PbK₈ [R-3, rhombohedral]; r2SCAN; total magnetic moment: 0.00 μB/formula unit
Pt₃Mn₂ [I4/mmm, tetragonal]; OFR2 (remark: not the ground state); total magnetic moment: 8.77 μB/formula unit
ScGdS₃ [Pnma, orthorhombic]; r2SCAN+rVV10; total magnetic moment: 0.00 μB/formula unit
CdI2-type ferrous iodide; PBE (remark: other calculations of this phase find no net moment); total magnetic moment: 4.00 μB/formula unit